| Crystal | Space group | Functional | Result |
|---|---|---|---|
| Fe4RhIr3 | Pmmm | r2SCAN with spin–orbit coupling | MAE/V 1.44 MJ/m³; magneto-crystalline anisotropy energy E_MCA 0.24 meV per magnetic atom |
| Sc8FeAl2 | C2/m | r2SCAN with spin–orbit coupling | MAE/V 0.036 MJ/m³; magneto-crystalline anisotropy energy E_MCA 0.053 meV per magnetic atom |
| CoPt2 | Cmcm | r2SCAN with spin–orbit coupling | MAE/V 5.43 MJ/m³; magneto-crystalline anisotropy energy E_MCA 1.4 meV per magnetic atom; anisotropy field 18 T; magnetic hardness parameter 3.37; theoretical limit of the magnetic energy product (BH)_max 120 kJ/m³; spin contribution to the magnetization 0.78 T |
| Ti4VCo3 | Pmmm | r2SCAN with spin–orbit coupling | MAE/V 0.14 MJ/m³; magneto-crystalline anisotropy energy E_MCA 0.025 meV per magnetic atom |
| Na2MnBr2Cl2 | Cmmm | r2SCAN with spin–orbit coupling | MAE/V 0.12 MJ/m³; magneto-crystalline anisotropy energy E_MCA 0.13 meV per magnetic atom |
| Mo2MnSnN | P4/mmm | r2SCAN with spin–orbit coupling | MAE/V -1.95 MJ/m³; magneto-crystalline anisotropy energy E_MCA -0.86 meV per magnetic atom; spin contribution to the magnetization 0.30 T |
| V5Ru6Pd | Immm | r2SCAN with spin–orbit coupling | MAE/V 0.077 MJ/m³; magneto-crystalline anisotropy energy E_MCA 0.020 meV per magnetic atom; spin contribution to the magnetization 0.11 T |
| Cu3MnS4 | P-43m | r2SCAN with spin–orbit coupling | MAE/V 0.040 MJ/m³; magneto-crystalline anisotropy energy E_MCA 0.039 meV per magnetic atom |
| CrI2Cl | C2/m | r2SCAN with spin–orbit coupling | MAE/V 0.40 MJ/m³; magneto-crystalline anisotropy energy E_MCA 0.32 meV per magnetic atom; anisotropy field 3.6 T; magnetic hardness parameter 2.56; theoretical limit of the magnetic energy product (BH)_max 15 kJ/m³; spin contribution to the magnetization 0.28 T |
| CoRu3Al4 | I4/mmm | r2SCAN with spin–orbit coupling | MAE/V 0.052 MJ/m³; magneto-crystalline anisotropy energy E_MCA 0.034 meV per magnetic atom |
| Ti2MnCoIr2Ga2 | P-4m2 | r2SCAN with spin–orbit coupling | MAE/V -1.89 MJ/m³; magneto-crystalline anisotropy energy E_MCA -0.66 meV per magnetic atom; spin contribution to the magnetization 0.19 T |
| MoCrNiIr | Pmmm | r2SCAN with spin–orbit coupling | MAE/V 4.27 MJ/m³; magneto-crystalline anisotropy energy E_MCA 1.4 meV per magnetic atom; anisotropy field 50 T; magnetic hardness parameter 10.89; theoretical limit of the magnetic energy product (BH)_max 9 kJ/m³; spin contribution to the magnetization 0.21 T |